{"formula": "ZnO", "sg": "P63mc", "case": "Sb migration by the interstitial mechanism, wurtzite, charge +3", "xc": "HSE06 hybrid DFT", "remark": "In r2SCAN a form with the displaced host atom further from the guest, or the host further rearranged, lies up to 0.3 eV below the lowest compact form", "energy barrier for migration within the (0 0 1) plane [eV]": 0.98}